Calculated properties

- AgMg(110) on Sc-ended ScB2(11−21) (aluminium diboride structure): r²SCAN+rVV10 reversible work per unit area to separate the interface into two free surfaces 1.59 J/m², W_adh (upper limit 2 × metal surface energy) 1.59 J/m², Young's contact angle 63 degrees, metal–substrate distance 1.97 Å
- Ba2N2S (C2/c): r²SCAN+rVV10 V/N 24.2 A^3/atom
- CrTi4S8 (C2/m): DFT (r2SCAN) ΔEf -1.50 eV atom⁻¹
- Ca2NiPtP2 (Pmc21): hybrid DFT (HSE06) calculated band gap 0.32 eV
- Ba2Zn2BiSbF2 (P4mm): vdW-DF-cx (remark: without LO-TO splitting) maximum zone-center phonon frequency (no LO-TO splitting) 249 cm⁻¹
- Ga3AlAs4 (Pmm2), Si substituting for Ga (site 2 of 2), 1 in 12: PET-MAD-S 1.6 (machine-learned potential) ΔE_sub 0.79 eV
- Y2AsS (R-3m), wavelength: 633, thickness: 10: DFT (r2SCAN) reflectivity difference ΔR between polarisations at λ = 633 nm 5 points
- AsP3 (R3): DFT (r2SCAN) cell parameter a 7.918 Å, c-axis lattice parameter 4.560 Å
- Co7Pt3 (C2/m): DFT (r2SCAN) density of states at the Fermi energy including spin-orbit interaction 0.71 per eV per atom, E_coh with spin-orbit coupling 4.86 eV atom⁻¹
- τ-Ni20Al3B6: DFT (r2SCAN) electric field gradient Vzz at B 0.27 ×10²¹ V/m², EFG asymmetry parameter η at the B site 0.00, magnitude of the B quadrupole coupling constant 0.265 MHz, highest B NQR frequency 0.133 MHz
- InBr3 (R-3): r²SCAN+rVV10 shifted to the HSE06 gap direct absorption edge (α = 1 μm⁻¹) 3.89 eV, calculated optical absorption onset relative to Eg 0.09 eV, direct absorption edge (α = 10 μm⁻¹) 4.22 eV, α_dir(589 nm) 0.00 per μm, photovoltaic efficiency limit of a 0.5 μm film from direct optical transitions 0.1 %
- CrAuAl2 (P4/mmm): DFT (r2SCAN) bulk modulus K 123 GPa
- KSr2TaO5 (Immm): DFT (r2SCAN) bulk modulus K 106 GPa
- LiLaO2 (P21/c): DFT (r2SCAN) V/N 13.1 A^3/atom
- KTlSeS (Ima2): MS-B86bl ΔEf -0.61 eV atom⁻¹
- Li2CdI4 (I-4): r²SCAN+rVV10 Li RMS displacement per axis at 298 K 0.208 Å, Cd RMS displacement per axis at 298 K 0.184 Å, I RMS displacement per axis at 298 K 0.183 Å
- NaCr(CO3)(SO4) (P21): hybrid DFT (HSE06) maximum absolute site-projected moment within Cr spheres 2.46 μB
- Mg2CdZn2S5 (Cm): hybrid DFT (HSE06) calculated minimum direct band gap 3.60 eV, calculated band gap with SOC 3.58 eV
- BaBAsS4 (Pnma): r²SCAN+rVV10 ΔEf -1.04 eV atom⁻¹
- orthorhombic CaTi2O4(001) on a tetragonal Cu2CdSiTe4(110) substrate: r²SCAN+rVV10 smallest cross-interface atomic separation 1.85 Å, interfacial dipole -1.44 eV
- Ba2HfTe2S2 (I4/mmm), electrons: r²SCAN with spin–orbit coupling (remark: The undoped crystal's own electrons and holes change the coefficient by 10 μV/K or more up to 10¹⁹ per cm³ at 600 K and up to 10¹⁹ at 900 K, and the second set's often at heavier doping and lower temperature too. Those values hang on the gap, and on giving electrons and holes the same relaxation time. r2SCAN usually makes a gap too narrow. HSE06 gives these bands a gap of 0.56 eV) Seebeck coefficient (1e+18 cm⁻³ doping, 300 K) -438 μV/K, Seebeck coefficient (1e+19 cm⁻³ doping, 300 K) -248 μV/K, Seebeck coefficient (1e+20 cm⁻³ doping, 300 K) -68 μV/K
- ScTi2Se4 (C2/m): DFT (r2SCAN) normalized volume derivative of the magnetic moment, (V/M)(dM/dV) 1.15, bulk modulus −V(∂P/∂V) 65.9 GPa
- MoPt4 (I4/mmm): revTPSS (remark: doubtful: it includes the strain energy of another functional's geometry) ΔEf -0.20 eV atom⁻¹
- CuSO4 (101) (P-42c), t_film = 7.9 Å: hybrid DFT (HSE06) maximum local spin moment 0.741 μB